Calculated properties

crystal	space group	case	method	result
TlPtSbO6	P312, trigonal	-	DFT-HSE06	calculated band gap Eg 1.66 eV
calcium cobalt copper oxide Ca2Co2CuO5	Amm2, orthorhombic	(001) biaxial strain, ε = -1%	DFT-r2SCAN	largest local magnetic moment (spin contribution) 2.338 Bohr magnetons; strain energy 1.896 meV per atom; mean in-plane stress σ∥ (positive = tensile) -2.328 GPa
zirconium niobium tin germanide Zr3Nb2Sn2Ge	Ima2, orthorhombic	-	DFT-r2SCAN	incompressibility 137 GPa
C18H30N8NiO10	P-1, triclinic	-	r2SCAN+rVV10	net magnetization 0.03 μB per atom
BaCu(PO4)F	P212121, orthorhombic	(100) face, O-terminated, with O beneath	DFT-r2SCAN	energy of occupied surface states above the valence band maximum 0.18 eV; E_CBM − ESS (lowest unoccupied surface state) 0.22 eV; mean in-plane tensile surface stress 0.9 N/m
bismuth tin sulfide Bi4SnS7	P21/m, monoclinic	-	r2SCAN+rVV10 shifted to the HSE06 gap	calculated offset of the absorption onset above the band gap 0.52 eV; energy at which direct absorption first reaches 10 per micrometre 2.32 eV; α_direct at λ = 589 nm 5.2 per μm; ideal solar cell efficiency for a 0.5 μm thick absorber with direct absorption only 19.6 %
monoclinic HfO2	-	Sn_Hf–V_O complex	DFT-HSE06	(2+/0) defect level above the top of the valence band 3.02 eV; (2+/0) defect level below the bottom of the conduction band 2.67 eV; (0/-) defect level above the top of the valence band 4.67 eV; (0/-) defect level below the bottom of the conduction band 1.02 eV; (-/2-) defect level above the top of the valence band 5.07 eV; (-/2-) defect level below the bottom of the conduction band 0.61 eV
calcium vanadium oxide Ca3V5O12	C2/c, monoclinic	-	r2SCAN+U	stiffness coefficient c44 74.9 GPa; stiffness coefficient c55 54.5 GPa; stiffness coefficient c66 54.0 GPa; stiffness coefficient c15 4.2 GPa; stiffness coefficient c25 -1.3 GPa; stiffness coefficient c35 2.4 GPa